Within r²SCAN+rVV10 with HSE06 band edges, a Te-on-Se antisite in Ge$_{3}$TeSe$_{2}$ (space group P3m1) (1b site at fractional coordinates 1/3, 2/3, 0.8, optimal growth conditions for forming this defect) is found to have an energy of defect formation with the Fermi level at the gap centre of 0.13 eV.
A Ga substitutional on Zn (site 2 of 4) in Cd$_{3}$HgZn$_{4}$Te$_{8}$ (space group R3m) (1 of 12 replaced) was studied in DFT-HSE06 (remark: doubtful: a hybrid seldom loses a moment, so this one has probably kept a false state from its start), where its computed max. energy gap near E$_{F}$ equals 0.767 eV, its computed energy gap between occupied and unoccupied states equals 0.000 eV, its net spin magnetization integrated over the cell equals 0.000 μ_B and its maximum site-projected spin moment equals 0.000 μ_B.
Within PBEsol+DMFT, the (001) surface of YNiO$_{3}$ (space group Pnma) (10.3 Å thick film) is found to have a highest long-lived on-site d-electron moment in the paramagnetic (PM) phase of 0.839 μ_B, a maximum instantaneous local moment of a d shell of 1.403 μ_B and a QP mass enhancement of 4.955.
A vacancy on the Sr sublattice in Sr$_{6}$Sc$_{2}$Al$_{4}$O$_{15}$ (space group C2) (on the 4c site with fractional coordinates (0.16, 0.55, 0.97)) was studied in DD-RSH-CAM, where its (0/+2) charge transition level above the VBM equals 1.80 eV, its (0/+2) charge transition level below the CBM equals 5.66 eV, its (−2/0) charge transition level above the VBM equals 2.36 eV and its (−2/0) charge transition level below the CBM equals 5.10 eV.
Ti$_{6}$FeSn$_{2}$ (space group P$\bar{6}$2m) was studied in DFT-r2SCAN, where its volume equals 17.5 Å³ per atom.
Within OFR2, CaYFe$_{2}$O$_{5}$ (space group P4/mmm) (in the BaYFe$_{2}$O$_{5}$ lattice) is found to have a mean density of states in a window of roughly ±0.2 eV centred on E$_{F}$ of 0.396 states/eV per atom, a spin polarisation near the Fermi level of -70.77 % and a maximum site-projected spin moment of 3.602 μ_B.
Within SCAN, ZnNi$_{2}$Br$_{6}$ (space group P$\bar{3}$1m) (remark: doubtful) is found to have a hole effective mass m$_{h}$* harmonically averaged over directions of 0.885 m_e.
HfZr$_{2}$FeRh$_{2}$Al$_{3}$ (space group Amm2) was studied in DFT-r2SCAN, where its stiffness coefficient c$_{11}$ equals 170 GPa, its stiffness coefficient c$_{12}$ equals 130 GPa, its stiffness coefficient c$_{13}$ equals 128 GPa, its stiffness coefficient c$_{22}$ equals 217 GPa, its stiffness coefficient c$_{23}$ equals 97.5 GPa and its stiffness coefficient c$_{33}$ equals 213 GPa.
Dy$_{0.7}$Hf$_{0.3}$O$_{1.65}$ on top of ML MoS$_{2}$ was studied in r²SCAN with hybrid band edges (remark: a learned potential made the glass; this method failed its lab check; 4f levels left out), where its conduction-band offset ΔE$_{c}$ (barrier for electrons) equals 3.273 eV and its valence-band offset ΔE$_{v}$ (barrier for holes) equals 0.509 eV.
Ba$_{4}$GeP$_{4}$ (space group P$\bar{4}$3n) was studied in r²SCAN+rVV10, where its bulk modulus B equals 45 GPa.
Y$_{3}$Cu$_{2}$ (space group Cmmm) was studied in DFT-r2SCAN, where its resistivity–mean free path product along the worst axis equals 23.9 ×10⁻¹⁶ Ω m².
Within r²SCAN with spin–orbit coupling, Ag2Cu(SeO3)2 (space group C2/m) is found to have a net spin magnetization of 0.07 T.
Within DFT-HSE06, the (110) surface of BaMn$_{2}$Si$_{2}$O$_{7}$ (space group C2/c) (O termination above O and O, from the bulk band edges) is found to have a surface electron affinity χ of 1.92 eV.
BaNi$_{2}$P$_{3}$ (space group Cmcm) was studied in DFT-r2SCAN, where its stiffness coefficient c$_{11}$ equals 173 GPa, its stiffness coefficient c$_{12}$ equals 31.6 GPa, its stiffness coefficient c$_{13}$ equals 50.4 GPa, its stiffness coefficient c$_{22}$ equals 61.1 GPa, its stiffness coefficient c$_{23}$ equals 44.4 GPa and its stiffness coefficient c$_{33}$ equals 112 GPa.
Within DFT-r2SCAN, CaCuZnSi$_{2}$ (space group I$\bar{4}$m2) is found to have a g(E$_{F}$) of 0.20 per eV per atom.
Within r²SCAN+rVV10, ZrTi$_{3}$Mn$_{2}$ (space group P4/mmm) is found to have an E$_{f}$ of -0.07 eV per atom.